{"formula": "Pd2Ti", "sg": "I4/mmm", "case": "P = 5 GPa", "xc": "PET-OMAD-S (machine-learned potential)", "volume [Å^3/atom]": 15}
{"formula": "α-Al(100)/orthorhombic Nb5B6(010) junction", "xc": "r²SCAN+rVV10", "ideal work of separation [J m⁻²]": 4.09, "shortest interfacial contact distance [Å]": 2.51, "work function of Al minus that of Nb5B6 [eV]": 0.398}
{"formula": "ZrPd2Au", "sg": "I4/mmm", "case": "at 20 GPa", "xc": "OFR2", "density of states within about 0.2 eV of the Fermi energy [states/eV per atom]": 0.298, "average electron speed at the Fermi level [10⁵ m/s]": 6.254}
{"formula": "Hf3Ca4O10", "sg": "I4/mmm", "xc": "DFT (r2SCAN)", "calculated minimum direct band gap [eV]": 4.485}
{"formula": "Ru4TaTi5", "sg": "P4/mmm", "xc": "DFT (r2SCAN)", "optical reflectivity R at 450 nm [%]": 59, "optical reflectivity R at 550 nm [%]": 58, "optical reflectivity R at 633 nm [%]": 57, "optical reflectivity R at 650 nm [%]": 57}
{"formula": "La5O10Te2Cl3", "sg": "C2/m", "xc": "hybrid DFT (HSE06)", "calculated minimum direct energy gap [eV]": 4.97, "calculated band gap with SOC [eV]": 4.84, "calculated lowest direct bandgap including spin-orbit interaction [eV]": 4.93}
{"formula": "NiSb2/Si(110)", "xc": "DFT (r2SCAN)", "γ_int [J m⁻²]": 0.45}
{"formula": "Pd3NiTi3As4", "sg": "Pm", "xc": "DFT (r2SCAN)", "3d orbital population per Ti atom (occupied states)": 2.9, "band center ε_3d − EF of occupied Ti states [eV]": -2.25, "3d orbital population per Ni atom (occupied states)": 8.9, "band center ε_3d − EF of occupied Ni states [eV]": -2.14, "4d orbital population per Pd atom (occupied states)": 9.2, "band center ε_4d − EF of occupied Pd states [eV]": -3.76}
{"formula": "V4Ba3O13", "sg": "C2/c", "xc": "r²SCAN0", "high-frequency dielectric constant": 3.07}
{"formula": "TaV2/AlGaN2(10-10)", "xc": "DFT (r2SCAN)", "γ_int [J m⁻²]": 0.59}
{"formula": "Rh2Ni3O6", "sg": "C2/m", "xc": "r²SCAN+U", "calculated VBM–CBM gap [eV]": 1.5}
{"formula": "Bi4GeTe7", "sg": "P-3m1", "measured": "electron mass 0.27 m_e (conductivity mass, strongly degenerate n-type, reflectivity)", "xc": "r²SCAN+rVV10", "electron effective mass [m₀]": 0.30}
{"formula": "MnBrF", "sg": "P2_1/m", "xc": "r²SCAN+U+rVV10", "maximum sphere-projected spin moment [μ_B]": 4.20}
{"formula": "cesium uranyl nitrate (CsUO2(NO3)3)", "sg": "R-3c", "xc": "DFT (r2SCAN)", "frequency of the highest polar LO mode [cm⁻¹]": 1576}
{"formula": "Zn2Pd9Co", "sg": "P4/mmm", "xc": "r²SCAN + spin-orbit coupling", "mL(Co) with spins along the c direction [μ_B]": 0.086}
{"formula": "PtCs2F5", "sg": "P4/mmm", "xc": "DFT (r2SCAN)", "volume [Å^3/atom]": 22}
{"formula": "GaAuS2", "sg": "Fdd2", "xc": "r²SCAN shifted to the HSE06 gap", "refractive index for 589 nm light polarised parallel to the a-axis": 2.99, "refractive index n along [010] at λ = 589 nm": 2.59, "n (E ∥ c, λ = 589 nm)": 2.68}
{"formula": "HfMoGa2", "sg": "Pnma", "xc": "DFT (r2SCAN)", "plasma frequency [eV]": 2.80, "RMS Fermi velocity [×10⁵ m/s]": 3.53, "ρλ [×10⁻¹⁶ Ω m²]": 24.2, "min. plasma freq. [eV]": 2.18, "ħω_p (max) [eV]": 3.08, "resistivity scaling figure of merit ρλ for the best axis [×10⁻¹⁶ Ω m²]": 20.4}
{"formula": "SnMn2F8", "sg": "C2/m", "xc": "r²SCAN+U", "electron mass in a direction 11° away from the perpendicular to the b–c plane [m₀]": 0.55, "conduction-band effective mass normal to that direction [m₀]": 0.61}
{"formula": "Fe2KAs2", "sg": "I4/mmm", "xc": "DFT (r2SCAN)", "largest local moment [μ_B]": 2.94, "saturation magnetic polarisation Js [T]": 0.00}
{"formula": "C10H8CdCl2N2", "sg": "Pban", "case": "(021) surface plane, top layer half a layer of H, then 2 C", "xc": "r²SCAN+rVV10", "perpendicular relaxation of the outermost hydrogen atoms away from the slab's central plane [Å]": -0.30}
{"formula": "TiVGe", "sg": "P4/nmm", "case": "(001) surface", "xc": "DFT (r2SCAN)", "non-dissociative CH4 adsorption energy with the r2SCAN functional [eV]": -0.18}
{"formula": "orcelite (Ni5As2)", "xc": "DFT (r2SCAN)", "average partial charge on nickel by Bader partitioning [e]": 0.09, "average partial charge on arsenic by Bader partitioning [e]": -0.24}
{"formula": "BeZnSn2As4", "sg": "I-4", "case": "at 300 K", "xc": "DFT (r2SCAN)", "50% thermal conductivity accumulation frequency at 100 nm grain size [cm⁻¹]": 62, "90% thermal conductivity accumulation frequency at 100 nm grain size [cm⁻¹]": 130}
{"formula": "ZnRhHf", "sg": "Cmcm", "xc": "r²SCAN+rVV10", "volume [Å^3/atom]": 16}
{"formula": "TiFeCo2", "sg": "P4/mmm", "xc": "DFT (r2SCAN)", "electric field gradient Vzz at Ti [×10²¹ V/m²]": 0.17, "EFG asymmetry (Ti)": 0.00, "absolute value of the nuclear quadrupole coupling constant of titanium [MHz]": 1.04, "highest Ti NQR frequency [MHz]": 0.222, "electric field gradient Vzz at Fe [×10²¹ V/m²]": -0.24, "EFG asymmetry (Fe)": 0.00}
{"formula": "Sr7ZrB6O18", "sg": "R-3", "case": "p-type transport", "xc": "HSE06 + spin-orbit coupling", "remark": "The holes are so heavy that they may hop rather than move in bands, which the calculation assumes", "Seebeck coefficient S at T = 300 K and doping concentration 1e+18 cm⁻³ [μV K⁻¹]": 763, "Seebeck coefficient S at T = 300 K and doping concentration 1e+19 cm⁻³ [μV K⁻¹]": 564, "Seebeck coefficient S at T = 300 K and doping concentration 1e+20 cm⁻³ [μV K⁻¹]": 365, "Seebeck coefficient S at T = 300 K and doping concentration 1e+21 cm⁻³ [μV K⁻¹]": 162}
{"formula": "LaHCl2", "sg": "P6_3/mmc", "case": "neutral V(La), 32-atom supercell", "xc": "r²SCAN+D3(BJ)", "average outward displacement of the defect's nearest neighbors [Å]": -0.604, "maximum host-atom displacement [Å]": 2.340}
{"formula": "CdSnO2", "sg": "Imma", "xc": "r²SCAN+rVV10", "remark": "doubtful: it includes the strain energy of another functional's geometry", "enthalpy of formation [eV atom⁻¹]": -1.2}
{"formula": "SrAs", "sg": "P-6m2", "xc": "hybrid DFT (HSE06)", "calculated VBM–CBM gap [eV]": 0.5}
{"formula": "magnesium metaphosphate (MgP2O6)", "sg": "C2/c", "case": "H(i), in the growth limit that most favours this defect", "xc": "r²SCAN with HSE06 band edges", "formation energy for EF in the middle of the band gap [eV]": 1.42}
{"formula": "NaTlCdTe2", "sg": "C2/m", "xc": "r²SCAN+rVV10", "E_above_hull [meV per atom]": 18, "cohesive energy (E_coh) [eV atom⁻¹]": 2.60, "density ρ [g/cm^3]": 6.00, "ΔEf with SOC [eV atom⁻¹]": -0.604}